Crystal  Symmetry  Method  Remark  Result
WRh3  P63/mmc  r2SCAN  -  cell volume V 112.3 Å³; number of formula units Z 2
orthorhombic CaNb<sub>4</sub>Pd<sub>2</sub>  Cmmm, no. 65  r2SCAN  -  cell volume (Z = 20) 2568 Å³
trigonal Li<sub>3</sub>CuAg<sub>2</sub>At<sub>6</sub>  P31m, no. 157  PBEsol  -  cell volume 412.4 Å³; number of atoms in the cell 12
Mg6ZnO7  R-3m  PET-MAD-S 1.6+D3(BJ) (machine-learned potential)  -  unit cell volume (hexagonal axes) 387.2 Å³; number of atoms in the cell 42
trigonal Ru<sub>2</sub>OF<sub>5</sub>  P3<sub>1</sub>21, no. 152  r2SCAN  -  cell volume V 289.9 Å³; number of formula units Z 3
tetragonal V<sub>2</sub>NiSi<sub>2</sub>  P4/mbm, no. 127  r2SCAN+rVV10  -  unit cell volume 123.4 Å³; number of formula units Z 2
orthorhombic BaSrCaP<sub>2</sub>  Cmc2<sub>1</sub>, no. 36  r2SCANh  -  unit-cell volume (Z = 4) 636.2 Å³; volume per atom 31.81 Å³
GaB3N3As  Pmm2  PBE+D3(BJ)  -  unit-cell volume (8 atoms) 98.15 Å³
SrCa3Hf4Sb8  R-3m  PET-MAD-S 1.6 (machine-learned potential)  -  volume of the conventional unit cell (hexagonal axes, 48 atoms) 1361 Å³
Ti4Co3IrBi4  P-43m  HSE06  -  volume of the unit cell 218.7 Å³; number of atoms in the cell 12
orthorhombic La<sub>4</sub>Y<sub>2</sub>Sn<sub>3</sub>N<sub>2</sub>  Imm2, no. 44  PBEsol  -  unit cell volume (22 atoms) 598.0 Å³; volume per atom 27.18 Å³
monoclinic Mg<sub>6</sub>S<sub>3</sub>SeTe<sub>2</sub>  Cm, no. 8  PET-OMat-S (machine-learned potential)  -  cell volume 651.3 Å³; number of atoms in the cell 24; volume per atom 27.14 Å³
orthorhombic CaV<sub>2</sub>O<sub>5</sub>  Pmmn, no. 59  PBEsol  not the ground state  unit cell volume 198.8 Å³; number of atoms in the cell 16
Rh2In3  P-3m1  r2SCAN  -  unit cell volume (Z = 1) 95.82 Å³; volume per atom 19.16 Å³
tetragonal Ba<sub>2</sub>Pt<sub>2</sub>Pd<sub>2</sub>P<sub>3</sub>  I-4m2, no. 119  r2SCAN+D3(BJ)-ATM  -  cell volume (Z = 2) 361.8 Å³
SbSiTe3  R-3  r2SCAN+rVV10  -  volume of the conventional unit cell (hexagonal axes) 972.3 Å³; number of formula units Z 6
Ag2ZnSiSe2S2  C2  rev-vdW-DF2  -  volume of the conventional unit cell 363.8 Å³; number of formula units Z 2; volume per atom 22.74 Å³
rhombohedral Ba<sub>2</sub>In<sub>15</sub>Sn<sub>2</sub>  R-3m, no. 166  r2SCAN  -  volume of the conventional unit cell (hexagonal axes, 57 atoms) 1639 Å³
trigonal FeGe<sub>2</sub>C<sub>6</sub>P<sub>6</sub>  P-31m, no. 162  LDA  -  conventional cell volume (15 atoms) 267.3 Å³
4H-silicon  P6<sub>3</sub>/mmc, no. 194  MEAM (force field)  -  volume of the unit cell (8 atoms) 160.7 Å³
tetragonal NaInSe<sub>2</sub>  I-42d, no. 122  PBEsol  -  volume of the conventional unit cell 479.2 Å³; number of atoms in the cell 16
monoclinic Tl<sub>2</sub>CaMn<sub>2</sub>Te<sub>4</sub>  C2/m, no. 12  PBEsol  -  cell volume 542.9 Å³; number of formula units Z 2
rhombohedral PbSnSSe  R3m, no. 160  PBE  -  conventional cell volume (hexagonal axes) 329.6 Å³; number of formula units Z 3
TaNiSi  F-43m  HISS  -  unit cell volume (Z = 4) 175.6 Å³; volume per atom 14.63 Å³